DFT results

Crystal  Functional  Remark  Result  measured
P63/mmc Ta4AlC3(0001) on a F-43m ZnS(110) substrate  r²SCAN+rVV10 with HSE06 band edges  this method failed a lab check: a barrier's change between two metals on one substrate  electron barrier 0.486 eV; hole barrier 2.92 eV  -
film of MgEr on ZnO(10-10)  r²SCAN with HSE06 band edges  this method failed its lab check; 4f levels left out  electron barrier -0.39 eV; hole barrier 2.89 eV  -
Pm-3m LuPd(100) on a Fm-3m CaO(100) substrate  r²SCAN+rVV10 with HSE06 band edges  this method failed a lab check: a barrier's change between two metals on one substrate  electron barrier 0.114 eV; hole barrier 5.20 eV  -
Fm-3m Rh(111) on a P-3m1 CaCd2Sb2(0001) substrate  r²SCAN+rVV10 with HSE06 band edges  this method failed a lab check: a barrier's change between two metals on one substrate  electron barrier 0.139 eV; hole barrier 0.440 eV  -
film of NbPt2 on β-Ga2O3(010)  r²SCAN with HSE06 band edges  this method failed its lab check  electron barrier 0.39 eV; hole barrier 3.79 eV  -
I4/mmm TiAl3(101) on a P-3m1 Ge2As2Te5(0001) substrate  r²SCAN+rVV10 with HSE06 band edges  this method failed a lab check: a barrier's change between two metals on one substrate  electron barrier 0.03 eV; hole barrier 0.42 eV  -
film of Ir2Si on Si(110), with Ge segregated at the interface  r²SCAN with HSE06 band edges  this method failed its lab check  electron barrier 0.64 eV; hole barrier 0.48 eV  -
I4/mmm Mn3Ga(001) on a Pm-3m SrTiO3(100) substrate  r²SCAN+rVV10 with HSE06 band edges  this method failed a lab check: a barrier's change between two metals on one substrate  electron barrier 0.39 eV; hole barrier 2.94 eV  -
P63/mmc Dy(10-10) on a P-4m2 AlGaAs2(100) [zincblende (110)] substrate  r²SCAN+rVV10 with HSE06 band edges  this method failed a lab check: a barrier's change between two metals on one substrate; 4f levels left out  electron barrier 0.838 eV; hole barrier 0.912 eV  -
TiN(001) on top of Sr-terminated orthorhombic perovskite-structured SrHfO3(101)  r²SCAN+rVV10 with HSE06 band edges  -  electron barrier 0.988 eV  -
PdGa5 on 6H-SiC(000-1)  r²SCAN with HSE06 band edges  this method failed its lab check  electron barrier 2.23 eV; hole barrier 0.68 eV  -
Im-3m Na(110) on a F-43m TiPtSn(110) substrate  r²SCAN+rVV10 with HSE06 band edges  this method failed a lab check: a barrier's change between two metals on one substrate  electron barrier 0.892 eV; hole barrier 0.314 eV  -
film of TaPd2 on c-BN(001)  r²SCAN with HSE06 band edges  this method failed its lab check  electron barrier 3.01 eV; hole barrier 2.78 eV  -
P-31m Ta2N(10-10) on F-43m ZnS(110)  r²SCAN+rVV10 with HSE06 band edges  this method failed a lab check: a barrier's change between two metals on one substrate  electron barrier 0.970 eV; hole barrier 2.43 eV  -
film of NiSi on InP(110)  r²SCAN with HSE06 band edges  this method failed a lab check: a barrier's change between two contacts on one III–V crystal; this method failed a lab check: a barrier's change between two nitrides or other such compounds on Si or Ge  electron barrier 0.24 eV; hole barrier 1.10 eV  -
Pm-3m YB6(111) on F-43m BeTe(110)  r²SCAN+rVV10 with HSE06 band edges  this method failed a lab check: a barrier's change between two metals on one substrate  electron barrier 1.43 eV; hole barrier 0.950 eV  -
Fm-3m Cu(110) on a F-43m AlSb(110) substrate  r²SCAN+rVV10 with HSE06 band edges  this method failed a lab check: a barrier's change between two metals on one substrate  electron barrier 0.879 eV; hole barrier 0.675 eV  Cu on AlSb: Schottky barrier for holes = 0.44 eV (p-type)
P63/mmc C(0001) on a Fm-3m RbBr(100) substrate  r²SCAN+rVV10 with HSE06 band edges  this method failed a lab check: a barrier's change between two metals on one substrate  electron barrier 3.30 eV; hole barrier 2.06 eV  -
film of Lu5Si3 on AlGaAs2(001)  r²SCAN with HSE06 band edges  this method failed its lab check  electron barrier 0.60 eV; hole barrier 1.14 eV  -
Pm-3m SmRh(110) on a P63mc GaN(10-10) substrate  r²SCAN+rVV10 with HSE06 band edges  this method failed a lab check: a barrier's change between two metals on one substrate; 4f levels left out  electron barrier 1.10 eV; hole barrier 2.10 eV  -
film of WIr on AlGaN2(10-10)  r²SCAN with HSE06 band edges  this method failed its lab check  electron barrier 1.42 eV; hole barrier 2.76 eV  -
Pnma Pt3Ge2(100) on a Pnma ThSe2(001) substrate  r²SCAN+rVV10 with HSE06 band edges  this method failed a lab check: a barrier's change between two metals on one substrate  electron barrier 0.35 eV; hole barrier 0.70 eV  -
1L-GeS on a ZrSiTe electrode  r²SCAN+rVV10 with HSE06 band edges  this method failed a lab check: a barrier's change between two contacts, against spectra  electron barrier 1.72 eV; hole barrier 0.679 eV  -
monolayer PdSe2 on NiTe2  r²SCAN+rVV10 with HSE06 band edges  this method failed a lab check: a barrier's change between two contacts, against spectra  electron barrier 0.942 eV; hole barrier 1.303 eV  -
film of BaSi on SiGe(110)  r²SCAN with HSE06 band edges  -  electron barrier 0.69 eV; hole barrier 0.35 eV  -
film of α-FeSi2 on H-terminated diamond(100)  r²SCAN with HSE06 band edges  this method failed its lab check  electron barrier 2.57 eV; hole barrier 2.73 eV  -
film of Hf2Ga3 on Si(100)  r²SCAN with HSE06 band edges  this method failed its lab check  electron barrier 0.32 eV; hole barrier 0.80 eV  -
P42/n Zr3Ge(100) on a P63/mmc CuAlO2(10-10) substrate  r²SCAN+rVV10 with HSE06 band edges  this method failed a lab check: a barrier's change between two metals on one substrate  electron barrier 1.22 eV; hole barrier 2.29 eV  -
W5Si3 on 3C-SiC(110)  r²SCAN with HSE06 band edges  this method failed its lab check  electron barrier 0.59 eV; hole barrier 1.63 eV  -
film of Zr on In2AsP(001)  r²SCAN with HSE06 band edges  this method failed a lab check: a barrier's change between two contacts on one III–V crystal; this method failed a lab check: a barrier's change between two nitrides or other such compounds on Si or Ge  electron barrier -0.17 eV; hole barrier 0.92 eV  -
film of TiZn2 on ZnO(0001)  r²SCAN with HSE06 band edges  this method failed its lab check  electron barrier -0.98 eV; hole barrier 3.48 eV  -
P6/mmm TiB2(10-11) on P-3m1 MgAl2C2(0001)  r²SCAN+rVV10 with HSE06 band edges  this method failed a lab check: a barrier's change between two metals on one substrate  electron barrier 1.79 eV; hole barrier 0.74 eV  -